compound & symmetry & case & method & remark & lowest stable charge [e] \\
\hline
bixbyite indium(III) oxide & Ia-3 & zinc-on-indium substitution adjacent to a zinc-on-indium substitution & HSE06 & shallow levels aren't counted & -2 \\
alpha-quartz silica & - & sodium at an interstitial site adjacent to a carbon-on-silicon substitution & HSE06 & the host may rearrange around C_Si–Na_i(-2); some electrons of C_Si–Na_i(-2) may be the host's own; C_Si–Na_i can rearrange into a lower defect; shallow levels aren't counted & -2 \\
CuAu-I ordered InGaAs2 & P-4m2 & Zn on Ga's site next to a vacancy of Ga, an ordered alloy & HSE06 & Zn_Ga–v_Ga(-2) is lower with its parts further apart; the host may rearrange around Zn_Ga–v_Ga(-2); Zn_Ga–v_Ga can rearrange into a lower defect; shallow levels aren't counted & -2 \\
theta-Al2O3 & C2/m & Hf on Al's site next to N on O's site & HSE06 & shallow levels aren't counted & -2 \\
periclase (magnesium oxide) & - & magnesium vacancy adjacent to a magnesium vacancy & HSE06 & v_Mg–v_Mg(-4) may not be converged; shallow levels aren't counted & -4 \\
c-silicon & - & silicon interstitial adjacent to a substitutional phosphorus atom & HSE06 & P_Si–Si_i(-1) has rearranged away from the named sites; shallow levels aren't counted & -1 \\
α-gallium nitride & - & fluorine at an interstitial site adjacent to a zinc-on-gallium substitution & HSE06 & Zn_Ga–F_i can rearrange into a lower defect; shallow levels aren't counted & -2 \\
ordered Hf0.5Zr0.5O2 & Pc & strontium-on-hafnium substitution adjacent to a scandium-on-hafnium substitution, alloy in an ordered configuration & HSE06 & shallow levels aren't counted & -3 \\
zinc-blende ZnS & F-43m & Al on Zn's site next to a vacancy of Zn & HSE06 & shallow levels aren't counted & -1 \\
cubic gallium arsenide & - & silicon-on-gallium substitution adjacent to an oxygen-on-arsenic substitution & HSE06 & O_As–Si_Ga(-2) has rearranged away from the named sites; shallow levels aren't counted & -2 \\
zinc-blende ZnSe & F-43m & Cl on Se's site next to Cl on Se's site & HSE06 & the host may rearrange around Cl_Se–Cl_Se(0); shallow levels aren't counted & 0 \\
β-gallium(III) oxide & C2/m & nitrogen-on-oxygen substitution adjacent to an aluminum-on-gallium substitution & HSE06 & shallow levels aren't counted & -1 \\